ordered In0.6Ga0.4 (#15) by DFT (r2SCAN) → cell volume V 475.6 Å³, number of atoms in the cell 20
Sn2CuAu (#58) by DFT (r2SCAN) → cell volume V (8 atoms) 167.1 Å³, volume per atom 20.89 Å³
Gd4VO4Se4 (C2/m) by DFT (r2SCAN) → cell volume V 506.5 Å³, number of atoms in the cell 26
CoNiAu2Sn8 (I4/mmm) by DFT (r2SCAN) → cell volume V 539.8 Å³, number of formula units Z 2, volume per atom 22.49 Å³